DFT results

Calculations on ScFe₄In in F4̄3m with r2SCAN yield a Re(ε) at 633 nm of -4.5 and an ε″(633 nm) of 18.